Calculated properties

formula	symmetry	system	functional	remark	result
Cs8AmO6	R-3	-	r²SCAN+rVV10 shifted to the HSE06 gap	-	long-wavelength limit of the optical refractive index n∞ 2.02; electronic contribution to the dielectric constant 4.06; refractive index at a wavelength of 589 nm 2.12; zero-frequency electronic birefringence Δn(0) 0.048; birefringence at 589 nm 0.158; absorption threshold for vertical transitions at α = 1 μm⁻¹ 1.79 eV
NiMg2Na2H6	Pnma	missing Ni atom	DD-RSH-CAM	further charges may be stable	(2+/1+) level relative to the valence band maximum 0.06 eV; (2+/1+) level's depth below the conduction band minimum 3.29 eV; (1+/0) level relative to the valence band maximum 0.94 eV; (1+/0) level's depth below the conduction band minimum 2.41 eV; (0/2-) level relative to the valence band maximum 3.21 eV; (0/2-) level's depth below the conduction band minimum 0.14 eV
BaFe2P4O14	C2/c	evaluated at temperature T = 300 K	r²SCAN+U	-	lattice thermal conductivity 1.6 W m-1 K-1; kL (no isotope scattering) 1.6 W m-1 K-1; lattice thermal conductivity at a crystallite size of 100 nm 1.4 W m-1 K-1; lattice thermal diffusivity αL 0.73 mm²/s; isochoric heat capacity per unit volume 2.15 MJ/(m³ K); heat-capacity-weighted anharmonic linewidth (% of frequency) 2.7
cubic perovskite BaGeO3	Pm-3m	-	r²SCAN+rVV10	-	magnetization M 0.00 μ_B/atom
RuCoBaP2	I-4m2	-	r2SCAN meta-GGA	-	product λ⟨ω²⟩ of EPC constant and mean square phonon frequency in r2SCAN, with any SOC correction 167 meV²; r2SCAN logarithmically averaged phonon energy ħω_log, with the spin-orbit coupling correction if any 20.3 meV
Cu2YLaO2S2	P4mm	holes	HSE06 + SOC	-	thermopower S with 1e+18 carriers/cm³ at 600 K 684 uV/K; thermopower S with 1e+19 carriers/cm³ at 600 K 486 uV/K; thermopower S with 1e+20 carriers/cm³ at 600 K 291 uV/K; thermopower S with 1e+21 carriers/cm³ at 600 K 117 uV/K
pyrite-type MgTe2	Pa-3	O on Te's site, in the growth that favours it most	r²SCAN+rVV10 with HSE06 band edges	-	defect formation energy at mid-gap 2.65 eV
1T'-WTe2	P21/m	-	r²SCAN+rVV10	-	single-crystal elastic constant C44 19.9 GPa; single-crystal elastic constant C55 1.0 GPa; single-crystal elastic constant C66 54.5 GPa; single-crystal elastic constant C15 1.2 GPa; single-crystal elastic constant C25 -0.9 GPa; single-crystal elastic constant C35 -0.5 GPa
HfTe6Cl6	Pbcm	-	r²SCAN+rVV10	-	CBM effective mass 1.60 m_e
chalcopyrite CdGeAs2	-	Cd-on-Ge antisite	r²SCAN+rVV10 with HSE06 band edges	further charges may be stable	(1-/2-) level relative to the valence band maximum 0.28 eV; (1-/2-) level's depth below the conduction band minimum 0.24 eV
SnNiF6	R-3	-	r²SCAN+U	-	thermal pressure coefficient along the a axis at 300 K 1.6 MPa/K; compressive thermal stress along b per unit temperature rise in a fixed cell at 300 K 1.6 MPa/K; thermal pressure slope ∂Pth/∂T along c at 300 K 1.9 MPa/K
In4SiS4	Cc	electrons	r²SCAN + SOC	The undoped crystal's own electrons and holes change the coefficient by 10 μV/K or more up to 10¹⁸ per cm³ at 900 K, and the second set's often at heavier doping and lower temperature too. Those values hang on the gap, and on giving electrons and holes the same relaxation time. r2SCAN usually makes a gap too narrow. HSE06 gives these bands a gap of 1.18 eV	thermopower S with 1e+18 carriers/cm³ at 600 K -654 uV/K; thermopower S with 1e+19 carriers/cm³ at 600 K -456 uV/K; thermopower S with 1e+20 carriers/cm³ at 600 K -262 uV/K; thermopower S with 1e+21 carriers/cm³ at 600 K -81 uV/K